Crystal, Symmetry, Method, Result
YCu₂O₄, I4₁/a, DFT (r2SCAN), unit cell volume (Z = 4) 303.8 Å³
MgInF₃, Pm3̄m, DFT (r2SCAN), unit cell volume 67.55 Å³; number of atoms in the cell 5
HgMgTe₂, R3m, DFT (PBEsol), conventional cell volume (hexagonal axes) 406.9 Å³; number of formula units Z 3
PdHf₂Te₄, P3̄m1, r2SCAN+rVV10, conventional cell volume (Z = 1) 185.4 Å³
BaP₂TeO₈, C2/m, DFT (r2SCAN), unit-cell volume 359.0 Å³; number of formula units Z 2
InSe2, C2/m, BEEF-vdW, unit cell volume (Z = 4) 348.1 Å³
ZB gallium monoarsenide, -, hybrid DFT (HSE06), cell volume 183.5 Å³; number of atoms in the cell 8
Th₂OsAl₃, P6₃/mmc, DFT (r2SCAN), conventional cell volume 243.2 Å³; number of formula units Z 2
Sc₂Ni₃GaSi₄, Ibam, DFT (r2SCAN), unit-cell volume (Z = 4) 565.6 Å³
Si₆GeC₃Sn₂, P1, PET-OMat-S (machine-learned potential), unit cell volume 212.8 Å³; number of atoms in the cell 12; volume per atom 17.73 Å³
Ni₉InSb₂, P3̄m1, hybrid DFT (HSE06), unit cell volume (12 atoms) 149.6 Å³
GaAlB2P4, Amm2, OFR2, unit cell volume 251.4 Å³; number of formula units Z 2; volume per atom 15.71 Å³